DFT results

AuCu5Al2 [I4/mmm] by PBEsol+D3(BJ) -> cell volume V (Z = 2) 197.3 Å³
PtTeY2 [R3m, rhombohedral] by r²SCAN+SOC -> unit cell volume (hexagonal axes, Z = 3) 328.5 Å³
Ir3V [Pm-3m, cubic] by DFT (r2SCAN) -> unit-cell volume (4 atoms) 55.28 Å³, volume per atom 13.82 Å³
CsRbBi3 [Fmmm] by PET-OMAD-S (machine-learned potential) -> conventional cell volume (40 atoms) 1818 Å³, volume per atom 45.45 Å³
CuNaS2SeZr [Cmcm, orthorhombic] by DFT (r2SCAN) -> unit-cell volume (24 atoms) 496.8 Å³
Br6K2LaRb [R3, rhombohedral] by rev-vdW-DF2 -> volume of the unit cell (hexagonal axes, Z = 3) 1240 Å³, volume per atom 41.35 Å³
AlGa2N3 [Cmc2_1, orthorhombic] by WC -> volume of the conventional unit cell 268.6 Å³, number of formula units Z 4
InAlSn3N4 [P3m1] by r²SCAN+rVV10 -> conventional cell volume (72 atoms) 1411 Å³, volume per atom 19.60 Å³
Sc4HfZrIn2 [I4/mmm] by DFT (PBEsol) -> cell volume 353.9 Å³, number of atoms in the cell 16
Ge7Se8Sn [Cm, monoclinic] by rev-vdW-DF2 -> conventional cell volume 770.0 Å³, number of formula units Z 2
InNi4Tm [F-43m, cubic] by DFT (r2SCAN) -> cell volume V 333.4 Å³, number of atoms in the cell 24, volume per atom 13.89 Å³
Cr2CuS4 [Fd-3m, cubic] by DFT (r2SCAN) -> unit cell volume (Z = 8) 952.0 Å³, volume per atom 17.00 Å³